First-principles data

indium gallium zinc oxide (ZnInGaO₄) [R3m, rhombohedral], Li substitutional on Zn (Li_Zn) by DD-RSH-CAM → no-phonon line energy for electron trapping by the defect in charge state 0 2.52 eV, structural relaxation energy after a defect of charge 0 captures an electron 1.54 eV, avg. phonon energy (e⁻ capture at q = 0) 46 meV, S (Huang–Rhys, lower bound) for e⁻ capture at q = 0 33.6, classical barrier for electron capture by multiphonon emission at a center of charge 0 0.16 eV, emission peak energy for radiative electron capture in charge state 0 0.98 eV
monoclinic zinc diphosphide, Si substitutional on P (Si_P), site 4e at 0.08 0.74 0.89 by hybrid DFT (HSE06) → zero-phonon energy for hole capture at a centre of charge -1 0.91 eV, lattice reorganization energy λ (h⁺ capture, initial q = -1) 0.16 eV, average phonon energy for hole capture in charge state -1 36 meV, lower-bound Huang-Rhys factor for capture of a hole by the defect with charge -1 4.6, classical NMP hole-capture barrier (initial charge state -1) 0.85 eV, PL peak position for radiative hole capture by the -1 charge state 0.75 eV
Cu₂B₂SeS₃ [C2, monoclinic], S monovacancy (V_S), site 4c at 0.25 0.77 0.31 by r²SCAN with HSE06 band edges (remark: further charges may be stable) → zero-phonon energy for hole capture at a centre of charge -1 1.59 eV, lattice reorganization energy λ (h⁺ capture, initial q = -1) 0.15 eV, average phonon energy for hole capture in charge state -1 49 meV, lower-bound Huang-Rhys factor for capture of a hole by the defect with charge -1 3.0, classical NMP hole-capture barrier (initial charge state -1) 3.56 eV, PL peak position for radiative hole capture by the -1 charge state 1.44 eV
X1 phase yttrium orthosilicate, Mg substitutional on Y (Mg_Y), site 4e at 0.03 0.13 0.23 by r²SCAN with HSE06 band edges (remark: further charges may be stable) → no-phonon line energy for electron trapping by the defect in charge state 0 5.28 eV, structural relaxation energy after a defect of charge 0 captures an electron 1.58 eV, avg. phonon energy (e⁻ capture at q = 0) 69 meV, S (Huang–Rhys, lower bound) for e⁻ capture at q = 0 23.0, classical barrier for electron capture by multiphonon emission at a center of charge 0 2.17 eV, emission peak energy for radiative electron capture in charge state 0 3.70 eV
W₇MoSe₁₆ [P6̄m2, hexagonal], Fe substitutional on W (Fe_W), site 3k at 0.83 0.17 0.5 by r²SCAN+rVV10 with HSE06 band edges → zero-phonon energy for hole capture at a centre of charge -1 0.88 eV, lattice reorganization energy λ (h⁺ capture, initial q = -1) 0.10 eV, average phonon energy for hole capture in charge state -1 17 meV, lower-bound Huang-Rhys factor for capture of a hole by the defect with charge -1 5.7, classical NMP hole-capture barrier (initial charge state -1) 1.56 eV, PL peak position for radiative hole capture by the -1 charge state 0.78 eV
2H-WSe2 [P63/mmc], Sn on W's site by hybrid DFT (HSE06) → no-phonon line energy for electron trapping by the defect in charge state 0 0.93 eV, structural relaxation energy after a defect of charge 0 captures an electron 0.07 eV, emission peak energy for radiative electron capture in charge state 0 0.86 eV, emission linewidth at room temperature for electron capture by the 0 charge state 0.14 eV
carbon (C) [Fd3̄m, cubic], Sn on a lattice site (Sn_C) by DD-RSH-CAM → no-phonon line energy for electron trapping by the defect in charge state +1 5.14 eV, structural relaxation energy after a defect of charge +1 captures an electron 0.18 eV, avg. phonon energy (e⁻ capture at q = +1) 149 meV, S (Huang–Rhys, lower bound) for e⁻ capture at q = +1 1.2, classical barrier for electron capture by multiphonon emission at a center of charge +1 35.14 eV, emission peak energy for radiative electron capture in charge state +1 4.96 eV
α-lead(II) oxide [P4/nmm, tetragonal], Tl substitutional on Pb (Tl_Pb) by DD-RSH-CAM (remark: further charges may be stable) → no-phonon line energy for electron trapping by the defect in charge state 0 1.71 eV, structural relaxation energy after a defect of charge 0 captures an electron 0.66 eV, avg. phonon energy (e⁻ capture at q = 0) 42 meV, S (Huang–Rhys, lower bound) for e⁻ capture at q = 0 15.7, classical barrier for electron capture by multiphonon emission at a center of charge 0 0.41 eV, emission peak energy for radiative electron capture in charge state 0 1.04 eV
Mg₃BiN [Pm3̄m, cubic], C substitutional on Bi (C_Bi) by r²SCAN with HSE06 band edges → no-phonon line energy for electron trapping by the defect in charge state 0 0.81 eV, structural relaxation energy after a defect of charge 0 captures an electron 0.32 eV, avg. phonon energy (e⁻ capture at q = 0) 35 meV, S (Huang–Rhys, lower bound) for e⁻ capture at q = 0 9.1, classical barrier for electron capture by multiphonon emission at a center of charge 0 0.19 eV, emission peak energy for radiative electron capture in charge state 0 0.49 eV
hexagonal InGaO₃ [P6₃/mmc, hexagonal], O self-interstitial (Oᵢ) by hybrid DFT (HSE06) → no-phonon line energy for electron trapping by the defect in charge state +1 2.21 eV, structural relaxation energy after a defect of charge +1 captures an electron 1.88 eV
ilmenite-type zinc metastannate, Li substitutional on Zn (Li_Zn) by r²SCAN with HSE06 band edges (remark: further charges may be stable) → no-phonon line energy for electron trapping by the defect in charge state 0 2.53 eV, structural relaxation energy after a defect of charge 0 captures an electron 1.01 eV, avg. phonon energy (e⁻ capture at q = 0) 51 meV, S (Huang–Rhys, lower bound) for e⁻ capture at q = 0 19.8, classical barrier for electron capture by multiphonon emission at a center of charge 0 0.57 eV, emission peak energy for radiative electron capture in charge state 0 1.52 eV
ErMoO₄Cl [C2/m, monoclinic], O self-interstitial (Oᵢ) by r²SCAN with HSE06 band edges → no-phonon line energy for electron trapping by the defect in charge state -1 1.75 eV, structural relaxation energy after a defect of charge -1 captures an electron 1.74 eV, avg. phonon energy (e⁻ capture at q = -1) 49 meV, classical barrier for electron capture by multiphonon emission at a center of charge -1 0.00 eV